Calculated properties

| Crystal | Symmetry | System | Method | Azimuthally averaged tensile surface stress [N/m] |
|---|---|---|---|---|
| FeNi₇ (110) | Fm3̄m | terminated by half a layer of Ni, with FeNi₃ beneath | DFT (r2SCAN) | 2.1 |
| Bi8Se3 | R-3m | (01-12) surface, ending in half a plane of Se over Bi | r2SCAN+rVV10 | 0.1 |
| Ba2Mg17 | R-3m | (10-11) surface, ending in half a plane of Mg over BaMg2 | DFT (r2SCAN) | 0.2 |
| PuGa2 | P6/mmm | (10-10) surface, ending in half a plane of Pu over Ga | DFT (r2SCAN) | 1.5 |
| ZrNiAl-type LaPdSn (101̄0) | - | La-terminated, with Pd beneath | DFT (r2SCAN) | 1.2 |
| B33 HfPt (001) | - | HfPt-terminated, with HfPt beneath | DFT (r2SCAN) | 1.8 |
| Rb₂Pd₃Se₄ (001) | Fddd | Rb-terminated, with 2 Se beneath | r2SCAN+rVV10 | 0.2 |
| BaSrMgSbP (130) | Cmc2₁ | Sr-terminated, with Mg beneath | r2SCAN+rVV10 | 0.4 |
| Li2Tm3Ge3 | Cmcm | (130) surface, ending in 2 Li over Tm2Ge2 | DFT (r2SCAN) | 0.4 |
| Pt₂Al₃ (0001) | P3̄m1 | Al-terminated, with Pt beneath | DFT (r2SCAN) | 2.1 |
| B2 VFe (110) | - | VFe-terminated, with VFe beneath | DFT (r2SCAN) | 0.8 |
| Ba₂Cu₂CrF₁₂ (11̄0) | P1̄ | F-terminated, with F, F and Cu beneath | DFT (r2SCAN) | 1.0 |